DFT results

Task: estimate the r²SCAN+rVV10 result for KMgCl3 (space group Pnma).
Answer: unit-cell volume (Z = 4) 472.2 Å³ and volume per atom 23.61 Å³

Q: What does DFT-r2SCAN give for Li<sub>3</sub>InP<sub>2</sub> (space group I-42d)?
A: The unit-cell volume is 433.0 Å³ and the number of atoms in the cell is 24.

Task: estimate the BEEF-vdW result for willemite (zinc orthosilicate).
Answer: unit-cell volume (hexagonal axes) 1638 Å³, number of atoms in the cell 126 and volume per atom 13.00 Å³

Task: estimate the HISS result for MoCrGaC (space group P-3m1).
Answer: unit-cell volume (Z = 2) 93.17 Å³